DFT results

formula & symmetry & functional & result \\
\hline
La3InO6 & Cmc21 & r2SCAN meta-GGA & powder SHG coefficient 1.06 pm/V; maximum second-order NLO coefficient d for co-polarized fundamental and SH waves 2.30 pm/V; Miller's rule coefficient Δ 0.032 pm/V \\
half-Heusler CoSbTi & - & r2SCAN meta-GGA & powder SHG coefficient 19.8 pm/V; maximum second-order NLO coefficient d for co-polarized fundamental and SH waves 27.1 pm/V; real part of the refractive index 4.294; Miller's rule coefficient Δ 0.004 pm/V \\
ordered Mg0.5Cd0.5Se0.5S0.5 & R3m, No. 160 & r2SCAN meta-GGA & powder SHG coefficient 7.21 pm/V; maximum second-order NLO coefficient d for co-polarized fundamental and SH waves 12.0 pm/V; Miller's rule coefficient Δ 0.119 pm/V \\
rubidium zinc beryllium fluoride RbZnBe3F9 & P-6c2, No. 188 & r2SCAN meta-GGA & powder SHG coefficient 0.05 pm/V; maximum second-order NLO coefficient d for co-polarized fundamental and SH waves 0.07 pm/V; Miller's rule coefficient Δ 0.068 pm/V \\
ordered AgGaSe0.5S1.5 & C2, No. 5 & r2SCAN meta-GGA & powder SHG coefficient 17.6 pm/V; maximum second-order NLO coefficient d for co-polarized fundamental and SH waves 27.9 pm/V; Miller's rule coefficient Δ 0.102 pm/V \\
Mo3Se2S4 & P3m1 & r2SCAN meta-GGA & powder SHG coefficient 4.54 pm/V; maximum second-order NLO coefficient d for co-polarized fundamental and SH waves 8.39 pm/V; Miller's rule coefficient Δ 0.004 pm/V \\
BaSr3Bi2O & I4mm & r2SCAN meta-GGA & powder SHG coefficient 15.7 pm/V; maximum second-order NLO coefficient d for co-polarized fundamental and SH waves 17.0 pm/V; Miller's rule coefficient Δ 0.041 pm/V \\
zinc beryllium telluride ZnBeTe2 & P-4m2, No. 115 & r2SCAN meta-GGA & powder SHG coefficient 19.5 pm/V; maximum second-order NLO coefficient d for co-polarized fundamental and SH waves 26.6 pm/V; Miller's rule coefficient Δ 0.076 pm/V \\
Ag3SF & R3 & r2SCAN meta-GGA & powder SHG coefficient 22.2 pm/V; maximum second-order NLO coefficient d for co-polarized fundamental and SH waves 33.7 pm/V; Miller's rule coefficient Δ 0.134 pm/V \\
Cu2GaAlSe4 & I-4 & r2SCAN meta-GGA & powder SHG coefficient 23.0 pm/V; maximum second-order NLO coefficient d for co-polarized fundamental and SH waves 31.5 pm/V; Miller's rule coefficient Δ 0.064 pm/V \\